At the DFT-r2SCAN level, YPtZn2Ga [Imm2] shows an imaginary dielectric function ε2 (interband only) at 0.5 eV of 76, an imaginary dielectric function ε2 (interband only) at 0.75 eV of 42, an imaginary dielectric function ε2 (interband only) at 1 eV of 30, an imaginary dielectric function ε2 (interband only) at 1.25 eV of 29, an imaginary dielectric function ε2 (interband only) at 1.5 eV of 24 and an imaginary dielectric function ε2 (interband only) at 2 eV of 12.

At the DFT-r2SCAN level, Ba2Pt3Zn6 [P-62m] shows an imaginary dielectric function ε2 (interband only) at 3 eV of 11 and an imaginary dielectric function ε2 (interband only) at 5 eV of 4.5.

At the DFT-r2SCAN level, VFe [Pm-3m] shows an imaginary dielectric function ε2 (interband only) at 3 eV of 24 and an imaginary dielectric function ε2 (interband only) at 5 eV of 9.9.

At the DFT-r2SCAN level, La2PtGe2 [C2/m] shows an imaginary dielectric function ε2 (interband only) at 3 eV of 12 and an imaginary dielectric function ε2 (interband only) at 5 eV of 9.4.

According to DFT-r2SCAN, NiPd3Se4 [P4_2/m] has an imaginary dielectric function ε2 (interband only) at 0.5 eV of 5.0, an imaginary dielectric function ε2 (interband only) at 0.75 eV of 12, an imaginary dielectric function ε2 (interband only) at 1 eV of 16, an imaginary dielectric function ε2 (interband only) at 1.25 eV of 20, an imaginary dielectric function ε2 (interband only) at 1.5 eV of 22 and an imaginary dielectric function ε2 (interband only) at 2 eV of 18.

According to r2SCAN+rVV10, K9O2Br3F [P-3m1] has an imaginary dielectric function ε2 (interband only) at 3 eV of 0.33 and an imaginary dielectric function ε2 (interband only) at 5 eV of 0.48.

At the DFT-r2SCAN level, Pd2Ag6Au [P4_2/mnm] shows an imaginary dielectric function ε2 (interband only) at 0.5 eV of 25, an imaginary dielectric function ε2 (interband only) at 0.75 eV of 7.8, an imaginary dielectric function ε2 (interband only) at 1 eV of 4.7, an imaginary dielectric function ε2 (interband only) at 1.25 eV of 4.2, an imaginary dielectric function ε2 (interband only) at 1.5 eV of 6.6 and an imaginary dielectric function ε2 (interband only) at 2 eV of 9.5.

According to DFT-r2SCAN, Y4InN2S [P-6m2] has an imaginary dielectric function ε2 (interband only) at 3 eV of 4.4 and an imaginary dielectric function ε2 (interband only) at 5 eV of 6.1.

According to DFT-r2SCAN, Ag5Zn2Ga2 [P-1] has an imaginary dielectric function ε2 (interband only) at 0.5 eV of 114, an imaginary dielectric function ε2 (interband only) at 0.75 eV of 72, an imaginary dielectric function ε2 (interband only) at 1 eV of 49, an imaginary dielectric function ε2 (interband only) at 1.25 eV of 35, an imaginary dielectric function ε2 (interband only) at 1.5 eV of 26 and an imaginary dielectric function ε2 (interband only) at 2 eV of 18.

At the DFT-r2SCAN level, Ca2Ga6Al [P-3m1] shows an imaginary dielectric function ε2 (interband only) at 3 eV of 17 and an imaginary dielectric function ε2 (interband only) at 5 eV of 4.7.

According to DFT-r2SCAN, CaYRh2 [P4/mmm] has an imaginary dielectric function ε2 (interband only) at 3 eV of 7.9 and an imaginary dielectric function ε2 (interband only) at 5 eV of 8.0.

At the DFT-r2SCAN level, La3O2N [Fddd] shows an imaginary dielectric function ε2 (interband only) at 0.5 eV of 7.4, an imaginary dielectric function ε2 (interband only) at 0.75 eV of 1.9, an imaginary dielectric function ε2 (interband only) at 1 eV of 0.70, an imaginary dielectric function ε2 (interband only) at 1.25 eV of 0.33, an imaginary dielectric function ε2 (interband only) at 1.5 eV of 0.18 and an imaginary dielectric function ε2 (interband only) at 2 eV of 0.49.

According to DFT-r2SCAN, SrAg2In5 [Immm] has an imaginary dielectric function ε2 (interband only) at 0.5 eV of 44, an imaginary dielectric function ε2 (interband only) at 0.75 eV of 52, an imaginary dielectric function ε2 (interband only) at 1 eV of 68, an imaginary dielectric function ε2 (interband only) at 1.25 eV of 59, an imaginary dielectric function ε2 (interband only) at 1.5 eV of 46 and an imaginary dielectric function ε2 (interband only) at 2 eV of 23.

According to r2SCAN+rVV10, InTi3Se6 [R-3] has an imaginary dielectric function ε2 (interband only) at 0.5 eV of 7.8, an imaginary dielectric function ε2 (interband only) at 0.75 eV of 9.9, an imaginary dielectric function ε2 (interband only) at 1 eV of 11, an imaginary dielectric function ε2 (interband only) at 1.25 eV of 12, an imaginary dielectric function ε2 (interband only) at 1.5 eV of 13 and an imaginary dielectric function ε2 (interband only) at 2 eV of 6.0.

At the DFT-r2SCAN level, SrCaAuSn [F-43m] shows an imaginary dielectric function ε2 (interband only) at 3 eV of 6.9 and an imaginary dielectric function ε2 (interband only) at 5 eV of 3.2.

According to DFT-r2SCAN, Cu2IrGa [P4/mmm] has an imaginary dielectric function ε2 (interband only) at 3 eV of 14 and an imaginary dielectric function ε2 (interband only) at 5 eV of 6.6.

According to DFT-r2SCAN, Mg4HfIn5 [P4/mmm] has an imaginary dielectric function ε2 (interband only) at 3 eV of 16 and an imaginary dielectric function ε2 (interband only) at 5 eV of 2.6.

According to DFT-r2SCAN, RuRhP [Pnma] has an imaginary dielectric function ε2 (interband only) at 0.5 eV of 86, an imaginary dielectric function ε2 (interband only) at 0.75 eV of 65, an imaginary dielectric function ε2 (interband only) at 1 eV of 41, an imaginary dielectric function ε2 (interband only) at 1.25 eV of 35, an imaginary dielectric function ε2 (interband only) at 1.5 eV of 24 and an imaginary dielectric function ε2 (interband only) at 2 eV of 17.

According to DFT-r2SCAN, Sc6Ni5Ga [Cmmm] has an imaginary dielectric function ε2 (interband only) at 3 eV of 12 and an imaginary dielectric function ε2 (interband only) at 5 eV of 9.7.

At the DFT-r2SCAN level, Y3Ni4Zn2 [Amm2] shows an imaginary dielectric function ε2 (interband only) at 3 eV of 13 and an imaginary dielectric function ε2 (interband only) at 5 eV of 5.1.

At the DFT-r2SCAN level, La2IrAl3 [R-3m] shows an imaginary dielectric function ε2 (interband only) at 3 eV of 14 and an imaginary dielectric function ε2 (interband only) at 5 eV of 7.7.

According to DFT-r2SCAN, HfTiSnC [P6_3mc] has an imaginary dielectric function ε2 (interband only) at 0.5 eV of 24, an imaginary dielectric function ε2 (interband only) at 0.75 eV of 36, an imaginary dielectric function ε2 (interband only) at 1 eV of 24, an imaginary dielectric function ε2 (interband only) at 1.25 eV of 16, an imaginary dielectric function ε2 (interband only) at 1.5 eV of 16 and an imaginary dielectric function ε2 (interband only) at 2 eV of 18.

According to DFT-r2SCAN, CaSc4Rh5 [P4/mmm] has an imaginary dielectric function ε2 (interband only) at 0.5 eV of 91, an imaginary dielectric function ε2 (interband only) at 0.75 eV of 47, an imaginary dielectric function ε2 (interband only) at 1 eV of 38, an imaginary dielectric function ε2 (interband only) at 1.25 eV of 25, an imaginary dielectric function ε2 (interband only) at 1.5 eV of 17 and an imaginary dielectric function ε2 (interband only) at 2 eV of 9.9.

At the DFT-r2SCAN level, Ag6ZnGa2 [C2/m] shows an imaginary dielectric function ε2 (interband only) at 3 eV of 7.6 and an imaginary dielectric function ε2 (interband only) at 5 eV of 3.6.